Q: What does r2SCAN+D3(BJ)-ATM give for Ba3Cu2O5S2Sc2 (space group I4/mmm, No. 139)?
A: The minimum optical phonon frequency ω_min at the Γ point (imaginary modes negative) is 45.80 1/cm, the direction-averaged optical dielectric constant is 5.367, the n∞ (orientational average) is 2.317 and the refractive index difference ne − no is -0.111.

Task: estimate the HSE06 hybrid DFT result for a defect pair of the H interstitial and the Ge vacancy in zinc-blende GeSi (an ordered alloy) (remark: v_Ge–H_i(-1) can rearrange into a lower defect; another spin is within 0.1 eV).
Answer: net magnetic moment of the defect with charge -1 0 μB

Q: What does r2SCAN+rVV10 with HSE06 band edges give for a Be(0001) coating on AlN(10−10)?
A: The Schottky barrier height for electrons is 3.13 eV.

Q: What does r2SCAN+rVV10 with HSE06 band edges give for P63/mmc Ti2GaC(10-10) on P-4m2 InGaSb2(100) [zincblende (110)] (remark: this method failed a lab check: a barrier's change between two metals on one substrate)?
A: The Schottky barrier height for electrons is -0.21 eV and the Schottky barrier height for holes is 0.32 eV.

Task: estimate the r2SCAN meta-GGA result for Ta3WMn8 (space group P1).
Answer: volume per atom 13.9 Å³ per atom

Q: What does r2SCAN shifted to the HSE06 gap + SOC give for Bi4O4Se3 (space group Amm2, No. 38)?
A: The theoretical absorption threshold measured from the band-gap energy is 0.52 eV, the photon energy at which the direct absorption coefficient reaches 10 μm⁻¹ is 1.96 eV, the coefficient of direct absorption for 589 nm light is 18 per μm and the ideal solar conversion efficiency of a 0.5 micron thick PV cell without phonon-assisted absorption is 15.6 %.

Q: What does r2SCAN meta-GGA give for the 193Ir Mössbauer spectrum of TiIrZn2 (space group P21/m)?
A: The Ir Mössbauer isomer shift with respect to iridium metal is 0.97 mm/s.

Task: estimate the r2SCAN meta-GGA result for CrNiRuGa (space group F-43m).
Answer: average Bader charge of Cr 0.84 e, average Bader charge of Ni -0.32 e, average Bader charge of Ru -0.85 e and average Bader charge of Ga 0.33 e

Task: estimate the r2SCAN meta-GGA result for Mg2Rh (space group I4/mmm, No. 139).
Answer: average linear thermal expansion coefficient at 1000 K 12.8 ppm/K

Task: estimate the r2SCAN+rVV10 result for amorphous 78.6In2O3-10.7SiO2-10.7SnO2 (mol%) (remark: a learned potential made the glass).
Answer: Cahill-Pohl minimum thermal conductivity at 300 K 0.87 W m-1 K-1, Cahill-Pohl minimum thermal conductivity at high temperature 0.96 W m-1 K-1, longitudinal elastic wave speed 4.81 km/s and shear wave speed 2.43 km/s

Q: What does r2SCAN meta-GGA give for MgMnMo2N4 (space group P2/c) (at 600 K)?
A: The median mean free path Λ of thermal energy carriers is 12 nm, the median heat-carrier speed is 3.9 km/s and the κ-weighted median phonon relaxation time is 3.0 ps.

Q: What does r2SCAN meta-GGA give for La2O7Zr2 pyrochlore?
A: The stiffness coefficient c11 is 282 GPa, the stiffness coefficient c12 is 114 GPa and the stiffness coefficient c44 is 93.1 GPa.

Q: What does r2SCAN+U give for Cr2MgO6 (space group C2/m, No. 12)?
A: The Mg-site Vzz is 1.31 ×10²¹ V/m², the EFG asymmetry parameter η at the Mg site is 0.41, the magnitude of CQ(Mg) is 6.32 MHz, the highest nuclear quadrupole resonance frequency of magnesium is 1.84 MHz, the Cr-site Vzz is 7.85 ×10²¹ V/m² and the EFG asymmetry parameter η at the Cr site is 0.64.

Q: What does PET-OMat-S (machine-learned potential) give for Ca6O8Ti (space group Fm-3m, No. 225)?
A: The bulk modulus is 104 GPa.

Task: estimate the r2SCAN+rVV10 result for amorphous 46PbO-40WO3-14TeO2 (mol%) (remark: a learned potential made the glass; the cells have voids; this method failed its lab check; its conductivities tend to be low).
Answer: κ at 300 K in the Allen-Feldman model 0.373 W m-1 K-1 and thermal diffusivity α at 300 K 0.198 mm²/s

Q: What does r2SCAN shifted to the HSE06 gap give for MnO6PbPu (space group P-31c, No. 163)?
A: The long-wavelength limit of the optical refractive index n∞ is 2.48, the clamped-ion dielectric permittivity ε(∞) is 6.16, the n at 589 nm is 2.83, the long-wavelength refractive-index anisotropy is 0.194, the Δn at 589 nm is 0.199 and the photon energy at which the direct absorption coefficient reaches 1 μm⁻¹ is 2.15 eV.

Q: What does r2SCAN meta-GGA give for IrLa3Ni2Zn3 (space group P-62m, No. 189)?
A: The σ_abs/V for a small spherical nanoparticle in water at λ = 400–700 nm is 18 μm²/μm³ and the σ_abs/V for a small spherical nanoparticle in water at λ = 700–1350 nm is 4.5 μm²/μm³.

Task: estimate the r2SCAN+rVV10 result for KCl(100) covered by ZnTe(110).
Answer: separation work 0.165 J m-2, minimum atom–atom distance between film and substrate 2.47 angstrom and interfacial dipole shift 1.18 eV

Q: What does DFT (PBEsol) give for CdMgS2 (space group Pmn21) (+2.4% uniaxial strain along [001])?
A: The minimum optical phonon frequency ω_min at the Γ point (imaginary modes negative) is 48.41 1/cm, the direction-averaged optical dielectric constant is 5.067 and the n∞ (orientational average) is 2.251.

Q: What does r2SCAN meta-GGA give for Ca2InSi2 (space group P4/mbm)?
A: The bare conduction-electron plasma energy Ep is 3.81 eV, the minimum Drude plasma frequency over polarization directions is 3.03 eV, the first (lowest) plasmon energy is 13.05 eV, the fraction of incident sunlight absorbed by an opaque specimen is 48 %, the daylight transmittance of a 10 nm film is 25 % and the bandwidth of hyperbolic dispersion is 0.00 eV.

Q: What does r2SCAN meta-GGA give for Ge3Ti4V (space group I4/mcm, No. 140)?
A: The stiffness coefficient c11 is 295 GPa, the stiffness coefficient c12 is 100 GPa, the stiffness coefficient c13 is 65.6 GPa, the stiffness coefficient c33 is 260 GPa, the stiffness coefficient c44 is 62.6 GPa and the stiffness coefficient c66 is 120 GPa.

Task: estimate the r2SCAN+rVV10 result for K2Te3 (space group Pnma, No. 62).
Answer: effective mass of holes in the a direction 1.0 m_0, mh* along c 1.1 m_0 and hole effective mass along the b axis 4.4 m_0

Q: What does r2SCAN meta-GGA give for O-terminated diamond(110) contacted by Nb3Sn?
A: The interfacial energy is -3.08 J m-2.

Task: estimate the HSE12 result for a sheet of CdI2-type CaI2 (space group P-3m1) (1 layer).
Answer: theoretical minimum direct band gap 5.941 eV

Q: What does r2SCAN meta-GGA give for Ni3Se8Ta2 (space group Pbam, No. 55)?
A: The bulk modulus is 32 GPa.

Q: What does r2SCAN+U give for AcCo3F12K2 (space group R-3, No. 148)?
A: The K-site Vzz is -0.11 ×10²¹ V/m², the EFG asymmetry parameter η at the K site is 0.00, the magnitude of CQ(K) is 0.162 MHz, the highest nuclear quadrupole resonance frequency of potassium is 0.081 MHz, the Co-site Vzz is 9.62 ×10²¹ V/m² and the EFG asymmetry parameter η at the Co site is 0.72.

Q: What does r2SCAN meta-GGA give for ilmenite-type LiNbO3 (space group R-3)?
A: The cv at 298 K is 0.638 J/g·K.

Q: What does r2SCAN meta-GGA give for F7NpRb2 (space group C2/c, No. 15)?
A: The magnetization M is 0.20 μB/atom.

Q: What does r2SCAN+U+rVV10 give for VOBr2 (space group Immm)?
A: The stiffness coefficient c44 is 16.6 GPa, the stiffness coefficient c55 is 11.5 GPa and the stiffness coefficient c66 is 34.6 GPa.

Q: What does SevenNet-l3i5 (machine-learned potential) give for FeMnPd2 (space group I4/mmm, No. 139) (remark: not the ground state; without LO-TO splitting)?
A: The top zone-centre optical mode is 198 1/cm.

Task: estimate the r2SCAN meta-GGA result for CaCu2O6Sr3 (space group Cm, No. 8).
Answer: stiffness coefficient c44 51.4 GPa, stiffness coefficient c55 53.1 GPa, stiffness coefficient c66 82.2 GPa, stiffness coefficient c15 19.6 GPa, stiffness coefficient c25 11.5 GPa and stiffness coefficient c35 -4.3 GPa

Q: What does r2SCAN meta-GGA give for CNS2Ti4 (space group P-3m1, No. 164)?
A: The S-site Vzz is 2.65 ×10²¹ V/m², the EFG asymmetry parameter η at the S site is 0.00, the magnitude of CQ(S) is 4.45 MHz and the highest nuclear quadrupole resonance frequency of sulfur is 2.23 MHz.